First-principles data

At the HSE06+D3 level, Bi14Te13S8 in R3 shows a conventional cell volume (hexagonal axes, Z = 3) of 3086 Å³.
At the CHGNet 0.3.0 (machine-learned potential) level, ScLuSi in I4/mmm, no. 139 shows a conventional cell volume of 263.7 Å³, a number of formula units Z of 4 and a volume per atom of 21.97 Å³.
At the DFT (PBE) level, quadruple perovskite Ru4Cu3SrO12 shows a conventional cell volume of 421.5 Å³, a number of atoms in the cell of 40 and a volume per atom of 10.54 Å³.
At the vdW-DF3-opt1 level, SnGaAgO4 in I-4, no. 82 shows a conventional cell volume of 224.4 Å³ and a number of atoms in the cell of 14.